Simulation summary

According to DFT (r2SCAN), CrPd4PtP (space group P4/mmm) (remark: metallic, and in good metals electrons carry most of the heat) has a ratio of bulk modulus to shear modulus of 2.74, a speed of longitudinal sound waves of 4.95 km/s, a shear wave velocity of 2.45 km/s, a Debye velocity of 2.75 km/s, a Debye temperature of 333 K and a minimum phonon thermal conductivity of 0.91 W/(m·K).
At the r2SCAN+rVV10 with HSE06 band edges level, hexagonal ZnS(10-10) [4H polytype] grown on orthorhombic CuSbS2(001) shows a valence band discontinuity ΔEv (positive if higher in ZnS) of -0.490 eV and a conduction band discontinuity ΔEc (positive if higher in ZnS) of 1.31 eV.
According to r2SCAN+rVV10 with HSE06 band edges, a missing Zn atom in ordered ZnTe0.25Se0.75 (space group P-43m) (remark: further charges may be stable) has a number of unpaired electrons per defect of charge +2 of 0.00, a number of unpaired electrons per defect of charge +1 of 1, a number of unpaired electrons per defect of charge 0 of 0.00, a number of unpaired electrons per defect of charge -1 of 1 and a number of unpaired electrons per defect of charge -2 of 0.00.
At the r2SCAN+rVV10 with HSE06 band edges level, orthorhombic SiSe2(010) grown on trigonal Te(10-10) shows a valence band discontinuity ΔEv (positive if higher in SiSe2) of -1.66 eV and a conduction band discontinuity ΔEc (positive if higher in SiSe2) of 0.59 eV.
At the r2SCAN+U level, SrNiRu2O8 (space group C2/m) shows a bulk modulus K of 43 GPa.
At the r2SCAN+U level, MnP2O8 (space group C2/c) shows a formation energy of -1.9 eV per atom.
According to r2SCAN+rVV10, C13H14ClN5 (space group P-1) has a linear pressure coefficient of Eg of -135 meV/GPa, a calculated volumetric deformation potential of the energy gap of 1.58 eV, a calculated V(∂Eg^dir/∂V) of 1.58 eV and a hydrostatic bulk modulus of 11.7 GPa.
According to DFT (r2SCAN), Ca2MnAs2 (space group Ibam) (at 300 K) has a phonon thermal conductivity of 3.3 W/(m·K), a κ_lat without phonon-isotope scattering of 3.3 W/(m·K), a lattice thermal conductivity at a grain size of 100 nm of 2.2 W/(m·K), a thermal diffusivity α (lattice only) of 2.0 mm²/s, a CV per unit volume of 1.64 MJ/(m³ K) and a heat-capacity-weighted mean anharmonic linewidth relative to frequency (%) of 1.6.